Calculated properties

Within r2SCAN+rVV10, DyAcPdTe3 [P21/m, No. 11] is found to have a DOS at the Fermi level (SOC included) of 0.03 per eV per atom.